Calculated properties

Formula & Space group & Case & Method & Remark & Result \\
\hline
V4Mo2Ru3 & P-3m1 & - & DFT-r2SCAN & - & colour CIELAB (L*) 83; colour CIELAB (a*) 1; colour CIELAB (b*) 0.00; colour CIELAB (C*) 1 \\
FePd9Sb2 & P4/mmm & - & DFT-r2SCAN & - & volume 15.6 Å³/atom \\
TlPrP2S7 & P21/c & - & r2SCAN+rVV10 & - & elastic constant (C11) 43.6 GPa; elastic constant (C12) 18.2 GPa; elastic constant (C13) 17.7 GPa; elastic constant (C22) 43.7 GPa; elastic constant (C23) 20.6 GPa; elastic constant (C33) 68.5 GPa \\
CsMgP & P4/nmm & - & HSE12 & - & calculated band gap 2.36 eV \\
VSn4S4Se6 & P3m1 & - & MGGAC & - & magnetic moment 0.07 μB/atom \\
HfTa2W3 & P-3m1 & - & PET-OMat-S (machine-learned potential) & - & lowest optical phonon at the zone centre (negative if imaginary) 98.16 cm⁻¹ \\
Zr2PbGeS6Se2 & Cm & +1% biaxial strain in the (100) plane, other dimensions held & r2SCAN+D3(BJ) & - & lowest optical phonon at the zone centre (negative if imaginary) 29.82 cm⁻¹ \\
junction between Ga0.375Al0.625Sb and Cd0.0625Zn0.9375Te, coherently strained to (110)-oriented Al0.0625Ga0.9375Sb & - & - & HSE06 with spin–orbit coupling & this method failed a lab check: barrier for electrons & electron barrier from the first layer into the second 0.063 eV \\
CoNi2Pt6 & Fmmm & - & DFT-r2SCAN & - & sizes of spin moments (with spin-orbit coupling, Co) 2.26 μB; sizes of spin moments (with spin-orbit coupling, Ni) 1.02 μB; sizes of spin moments (with spin-orbit coupling, Pt) 0.31 μB; net spin moment (with spin-orbit coupling) 5.87 μB per formula unit \\
TiTa2B3 & Cmcm & - & r2SCAN+D4, with independent particles & - & film's extinction coefficient k at 248 nm 2.38; film's refractive index n at 248 nm 2.46 \\
cubic SrMg (110) deposited on cubic TbZn (110) & - & - & r2SCAN+rVV10 & - & work of separation 1.49 J/m²; shortest distance across 2.87 Å; contact potential -0.72 eV \\
Ti2Ni4Ga3 & C2/m & - & DFT-r2SCAN & - & interband ε2 (0.5 eV) 67; interband ε2 (0.75 eV) 38; interband ε2 (1 eV) 18; interband ε2 (1.25 eV) 17; interband ε2 (1.5 eV) 19; interband ε2 (2 eV) 20 \\
MnFeAl4 & P4/mmm & - & DFT-r2SCAN & - & states at the Fermi level per eV per atom of its element (Mn 3d) 0.56; states at the Fermi level per eV per atom of its element (Fe 3d) 0.15; states at the Fermi level per eV per atom of its element (Al 3p) 0.088 \\
C2/m Ni3Sn4(100) on P-31m CaSb2O6(10-12) & - & - & r2SCAN+rVV10 with HSE06 band edges & this method failed a lab check: a barrier's change between two metals on one substrate & electron barrier 0.628 eV; hole barrier 4.18 eV \\
LaOs2Zn2C & P4/mmm & - & PET-OMat-S (machine-learned potential) & - & shear modulus (Hill average) 90.53 GPa; Young's modulus (Hill average) 228.2 GPa; elastic constant C11 361.6 GPa; elastic constant C12 103.8 GPa; elastic constant C13 78.95 GPa; elastic constant C33 225.4 GPa \\
Os2Si3 & Pbcn & Os vacancy, site 4c at 0 0.04 0.25, in the growth that favours it most & r2SCAN with HSE06 band edges & further charges may be stable & formation energy with Fermi level in mid gap 1.84 eV \\
Ba2MgBi2 & Cmc21 & (010) surface plane, top layer Ba, then Bi, from the bulk band edges & DFT-HSE06 & - & surface ionization energy 3.07 eV \\
Sn2PoS6 & P-31m & - & r2SCAN with spin–orbit coupling & - & valence spin splitting 0.00 meV; valence spin splitting coefficient α 0.00 eV Å; conduction spin splitting 0.00 meV; conduction spin splitting coefficient α 0.00 eV Å \\
HfTi2N & Cmmm & (010) surface plane, top layer Ti, then HfN & DFT-r2SCAN & - & surface energy 2.63 J/m2 \\
potassium europium double molybdate & P-1 & - & DFT-r2SCAN & - & electron effective mass 45.00 m_e \\
NbNi4In & Cmcm & - & DFT-r2SCAN & - & electrons per atom (filled shells, Nb 4d) 4.3; band centre from the Fermi level (filled shells, Nb 4d) -3.48 eV; electrons per atom (filled shells, Ni 3d) 8.8; band centre from the Fermi level (filled shells, Ni 3d) -2.32 eV; electrons per atom (filled shells, In 5s) 1.2; band centre from the Fermi level (filled shells, In 5s) -5.95 eV \\
HgZnSi2P4 & I-4 & - & DFT-HSE06 & - & formation energy -0.26 eV/atom \\
HfNbGe & I4/mmm & - & DFT-r2SCAN & - & elastic constant (C11) 201 GPa; elastic constant (C12) 165 GPa; elastic constant (C13) 90.6 GPa; elastic constant (C33) 318 GPa; elastic constant (C44) 82.1 GPa; elastic constant (C66) 142 GPa \\
tribarium diarsenate & R-3m & hydrogen interstitial defect (H_i), in the growth that favours it most & r2SCAN with HSE06 band edges & - & formation energy with Fermi level in mid gap 0.72 eV \\